Calculated properties

compound	space group	method	result
KZn3(CO3)4	R32	r2SCAN	energy above hull 62 meV/atom; cohesive energy 5.01 eV/atom; states at Fermi level 0.28 per eV per atom; unenhanced Sommerfeld coefficient 13.2 mJ/(mol K²); density 3.69 g/cm³
LaPdAlGe$_{2}$	I$\bar{4}$m2, tetragonal	r2SCAN	energy above hull 88 meV/atom; cohesive energy 4.62 eV/atom; states at Fermi level 0.61 per eV per atom; unenhanced Sommerfeld coefficient 7.20 mJ/(mol K²); density 7.08 g/cm³
Sc2Ga3Al	P63/mmc	r2SCAN	energy above hull 47 meV/atom; cohesive energy 3.92 eV/atom; states at Fermi level 0.49 per eV per atom; unenhanced Sommerfeld coefficient 6.90 mJ/(mol K²); density 5.21 g/cm³
LaPd$_{5}$Si$_{2}$	Immm, orthorhombic	r2SCAN	energy above hull 26 meV/atom; cohesive energy 5.04 eV/atom; states at Fermi level 0.37 per eV per atom; unenhanced Sommerfeld coefficient 6.96 mJ/(mol K²); density 8.88 g/cm³
RuFe8	I4/mmm	PBEsol+DMFT	electronic heat capacity coefficient γ 69.633 mJ/(mol K²)
Ni$_{3}$Ge$_{2}$S$_{2}$	R$\bar{3}$m, rhombohedral	r2SCAN	energy above hull 141 meV/atom; cohesive energy 4.20 eV/atom; states at Fermi level 0.59 per eV per atom; unenhanced Sommerfeld coefficient 9.73 mJ/(mol K²); density 6.30 g/cm³
Y$_{5}$Pd$_{4}$Ga	P4/mmm, tetragonal	r2SCAN	energy above hull 46 meV/atom; cohesive energy 4.83 eV/atom; states at Fermi level 0.54 per eV per atom; unenhanced Sommerfeld coefficient 12.8 mJ/(mol K²); density 7.19 g/cm³
Au$_{2}$InGa$_{2}$	P6$_{3}$/mmc, hexagonal	r2SCAN	energy above hull 0.0 meV/atom; cohesive energy 3.25 eV/atom; states at Fermi level 0.32 per eV per atom; unenhanced Sommerfeld coefficient 3.80 mJ/(mol K²); density 10.68 g/cm³; formation energy with spin-orbit coupling -0.290 eV/atom